Crystal, Symmetry, Functional, Result
Dy3NiGaSe7, P63, DFT (r2SCAN), cell volume (Z = 2) 556.3 Å³
Mg3SSe2, Immm, SevenNet-l3i5 (machine-learned potential), cell volume 238.6 Å³; number of atoms in the cell 12
rock-salt lead(II) selenide, Fm-3m, PW91, cell volume 239.1 Å³; number of formula units Z 4; volume per atom 29.89 Å³
NaFe2O2N, P21, DFT (r2SCAN), cell volume (Z = 2) 152.5 Å³; volume per atom 12.71 Å³